* TiYSrN3 (C2/c): DFT (r2SCAN) bulk elastic modulus 110 GPa
* InMg2SbN4 (Pmn21): DFT (r2SCAN) bulk elastic modulus 131 GPa
* VTaC (P3m1): DFT (r2SCAN) bulk elastic modulus 250 GPa
* Ca5Zn7Mo6O30 (P1): DFT (r2SCAN) bulk elastic modulus 66 GPa
* Ti2HfGe (Cmcm): DFT (r2SCAN) bulk elastic modulus 130 GPa
* Cu6Zn2Ge (P-1): DFT-PBEsol bulk elastic modulus 143 GPa
* Sc2SiSe (Cmcm): r²SCAN+rVV10 bulk elastic modulus 96 GPa
* AgSrGe (P-6m2): DFT (r2SCAN) bulk elastic modulus 47 GPa
* AgEuP (P63/mmc): DFT (r2SCAN) bulk elastic modulus 66 GPa
* PtPd6Mn (Fm-3m): DFT (r2SCAN) bulk elastic modulus 187 GPa
* CuPd6Cr (P4/mmm): DFT (r2SCAN) bulk elastic modulus 173 GPa
* Ni2Rh5Pt (I4/mmm): DFT (r2SCAN) bulk elastic modulus 254 GPa
* AuPtSr2 (Amm2): DFT (r2SCAN) bulk elastic modulus 50 GPa
* Pd4Zr2HfAs4 (Pm): DFT (r2SCAN) bulk elastic modulus 135 GPa
* Ni3Hf2 (I4/mmm): r²SCAN+rVV10 bulk elastic modulus 172 GPa
* IrPS (Pmn21): PET-OMat-S+D3(BJ) (machine-learned potential) bulk elastic modulus 195 GPa
* Sc2PbS4 (R-3m): rVV10 bulk elastic modulus 42 GPa
* MnBi2Te4 (R-3m): DFT-PBE bulk elastic modulus 14 GPa
* Zn2Au2Cu3 (C2/m): DFT (r2SCAN) bulk elastic modulus 138 GPa
* V3TaO10 (P4): DFT (r2SCAN) bulk elastic modulus 45 GPa
* SrSb2 (P21/m): r²SCAN+rVV10 bulk elastic modulus 37 GPa
* TaNbO4 (I41): DFT (r2SCAN) bulk elastic modulus 242 GPa
* CeNi9Si2 (I41/amd): DFT (r2SCAN) bulk elastic modulus 193 GPa
* MgHfIrRh (F-43m): DFT-PBEsol bulk elastic modulus 187 GPa
* Zn2Hg3Se2Te3 (Cm): Stillinger-Weber (force field) bulk elastic modulus 52 GPa
* Ti2LiN3 (Fddd): DFT (r2SCAN) bulk elastic modulus 193 GPa
* Mg2Ga2SeS4 (P-3m1): r²SCAN+rVV10 bulk elastic modulus 46 GPa
* Cu4Sm3Ge4 (Immm): DFT (r2SCAN) bulk elastic modulus 103 GPa
* ordered In0.75Ga0.25Sb (R-3m): MACE-MPA-0 (machine-learned potential) bulk elastic modulus 47 GPa
* Lu3Sm (P63/mmc): DFT (r2SCAN) bulk elastic modulus 44 GPa
* CdZn3Ir2Sr2 (Pm): DFT-PBEsol bulk elastic modulus 62 GPa
* Ag2Y2Si3 (Cmcm): DFT (r2SCAN) bulk elastic modulus 103 GPa